compound  symmetry  system  theory  remark  result
beta-gallium oxide  -  substitutional aluminum impurity at the gallium site (Al_Ga), Wyckoff position 4i (0.09, 0, 0.29), at the chemical potential limit that most favours the defect  r2SCAN with HSE06 band edges  -  formation energy for E_F in the middle of the band gap 0.01 eV
Tl2SmHoS4  P2/m  -  HSE06  4f levels left out  theoretical direct gap E_g^dir 2.29 eV; theoretical E_gap with SO coupling 1.93 eV; theoretical lowest direct energy gap with spin–orbit effects 2.27 eV